Simulation summary

orthorhombic Mn2FePtNi4 (Cmmm) by WC (remark: another spin order may be lower) -> total spin moment 13.01 μB per formula unit
Rh3Cu5 (Cmmm) by rMS-RPBEl (remark: doubtful) -> total spin moment per formula unit 1.87 μB
monoclinic Pb3CoRhO6 (C2/c) by PBE+U (remark: another spin order may be lower) -> net moment 2.40 μB/formula unit
rhombohedral molybdenum trifluoride (R-3c) by BLYP (remark: not the ground state) -> total magnetic moment per formula unit 3.0 Bohr magnetons
CaNiF6 (R-3) by r2SCAN -> magnetic moment 0.00 μB per formula unit
Tl2VBr5Cl (I4mm) by r²SCAN+U+rVV10 -> total magnetic moment per formula unit 0.00 Bohr magnetons
hexagonal ZrOsGa (P-62m) by PBE -> total magnetic moment per formula unit 0.00 μB
monoclinic Mg6NbV2Pb3 (C2/m) by vdW-DF-C09 (remark: another spin order may be lower) -> magnetic moment 4.55 μB per formula unit
HfMn2Al5 (I4/mmm) by r2SCAN -> net moment 0.00 μB/formula unit
Fe4CoPd2Ni (I4/mmm) by HSE06 (remark: another spin order may be lower) -> total magnetic moment per formula unit 15.77 Bohr magnetons
hexagonal InGaTeSe (P6_3mc) by HSEsol -> net magnetic moment 0.00 μB/formula unit
monoclinic Fe3Si4 (C2/m) by MS1 (remark: other calculations of this phase find no net moment) -> total magnetic moment per formula unit 4.86 μB
monoclinic Y4Co4Ga (C2/m) by r2SCAN (remark: the magnetic order is undecided) -> net magnetic moment 3.35 μB per formula unit
tetragonal Ba2In (I4/mmm) by r2SCAN -> magnetic moment 0.00 μB/formula unit
columbite-type magnesium metavanadate by HSE06 -> total magnetic moment per formula unit 0.00 μB
orthorhombic LaYO3 (Pnma) by PBEsol -> total magnetization 0.00 μB per formula unit
monoclinic Mn7Al2O6 (C2/m) by r²SCAN+rVV10 (remark: another spin order may be lower) -> net moment per formula unit 27.50 μB
tetragonal Fe2HF7 (I4_1md) by r²SCAN+U -> net magnetic moment 0.00 μB/formula unit
rhombohedral InSi8P (R3m) by HSE06 -> magnetic moment per formula unit 0.00 μB
BaMoAsO6 (P312) by vdW-DF2 -> total magnetic moment per formula unit 0.00 Bohr magnetons
Hf3V2O10 (R-3m) by r2SCAN (remark: another spin order may be lower) -> magnetic moment 2.00 μB per formula unit
orthorhombic MgZnS2 (Pmc2_1) by r2SCAN -> total spin moment 0.00 μB/formula unit
triclinic LiMnCl4 (P-1) by r²SCAN+U+rVV10 -> total magnetic moment 0.00 μB per formula unit
trigonal BaFe8In4V2O24 (P-3m1) by r²SCAN+U -> magnetic moment 0.00 μB/formula unit